Computed values

Formula; Space group; System; lab value; Theory; Remark; Result
La2RhSi3; P6/mmm; -; -; DFT-r2SCAN; -; formation energy -1.0 eV per atom
CaGa4O7; Pmn2_1; -; -; DFT-r2SCAN; -; "largest Pockels coefficient 5.05 pm/V; largest n3r 27.2 pm/V; largest n3r over the permittivity along the field 1.74 pm/V"
ScAl7N8; Cm; (001)-oriented surface; -; DFT-r2SCAN; -; surface energy 2.0 J/m²
Na4HF3; Pm-3m; -; -; DFT-r2SCAN; -; "mean Bader basin volume (Na) 8.2 Å³; mean Bader basin volume (H) 15.5 Å³; mean Bader basin volume (F) 16.9 Å³"
CdBeS2; Pna2_1; H_i center; -; DFT-HSE06; -; "transition level above valence band (+1/-1) 2.25 eV; transition level below conduction band (+1/-1) 1.34 eV"
Sr2IrPd3Sn4; P-4m2; -; -; DFT-r2SCAN; -; "mean Bader charge (Sr) 1.43 e; mean Bader charge (Ir) -1.13 e; mean Bader charge (Pd) -0.88 e; mean Bader charge (Sn) 0.23 e"
I-4 ZnGa2Se4(100) on F-43m ZnSe(100); -; -; -; r2SCAN+rVV10 with HSE06 band edges; -; "valence offset (film less substrate) -0.112 eV; conduction offset (film less substrate) -0.0255 eV"
CaCl2; Fm-3m; -; CaCl2 (Pnnm): linear thermal expansion coefficient 22.3 10⁻⁶/K (300 to 463 K); DFT-r2SCAN; doubtful: two programs disagree under PBEsol; mean linear thermal expansion coefficient at 300 K 25.05 10⁻⁶/K
InV3O8; P1; -; -; r2SCAN+U; -; "shear modulus 45 GPa; Young's modulus 123 GPa"
Hf2AlSn3; Amm2; -; -; DFT-r2SCAN; -; "wavelength (dip in reflectance) 540 nm; reflectance (dip in reflectance) 52 %"
Y2IrPtSi4; Amm2; (011)-oriented surface, terminated by half a layer of Y over Y, Si and Ir and, on the other side, terminated by half a layer of Y over Si and Pt; -; DFT-r2SCAN; -; "mean surface energy 1.62 J/m²; mean tensile surface stress averaged over directions 1.8 N/m"
Ni8Cu3Ga4Sn2Ge2; P1; -; -; DFT-r2SCAN; -; "density 8.39 g/cm³; energy above competing phases 41 meV/atom; cohesive energy 4.15 eV/atom; states at Fermi level 0.49 per eV per atom"
AuAgIn4; P4/mmm; Va_Au⁰ center, 24-site supercell; -; rev-vdW-DF2; -; density of states within about 0.4 eV of the Fermi level 0.383 states/eV per atom
TiNi2Si3; R3m; at 4.5 GPa; -; DFT-PBEsol; -; volume 13 Å³ per atom
NaHg2LaP2; P-3m1; -; -; DFT-HSE06; -; density of states within about 0.2 eV of the Fermi level 0.255 states/eV per atom
SnO(001) covered by Ir(100); -; -; -; r2SCAN+rVV10; -; "shortest distance across 2.83 Å; interface dipole 1.37 eV"
NbMoCN; P-6m2; -; -; DFT-PBEsol; -; bulk modulus 340 GPa
C32H28Co3N6O10; P-1; -; -; r2SCAN+rVV10; -; "mean Bader basin volume (N) 13.6 Å³; mean Bader basin volume (H) 5.9 Å³; mean Bader basin volume (Co) 10.5 Å³; mean Bader basin volume (C) 9.5 Å³; mean Bader basin volume (O) 16.1 Å³"
RuO4; I-42m; 1.5 GPa; -; vdW-DF3-opt2; -; lowest optical phonon at the zone centre (negative if imaginary) 118.5 cm⁻¹
ZrNiCu2; P21/c; -; -; DFT-r2SCAN; -; net magnetic moment 0.0 μB per atom
BaAsF5; P-1; -; -; DFT-r2SCAN; without LO-TO splitting; highest zone-center phonon frequency 606 cm⁻¹
GdCrCl6; C2; -; -; r2SCAN+U+rVV10; -; "nearest neighbours (Cr–Cl) 2.36 Å; nearest neighbours (Gd–Cl) 2.66 Å"
C12H6MnN2O4; C2/c; -; -; r2SCAN+rVV10; -; elastic constant (C46) 0.2 GPa
BaCa2MgTe4; Cmcm; -; -; r2SCAN+rVV10; -; mean electron effective mass 0.41 electron masses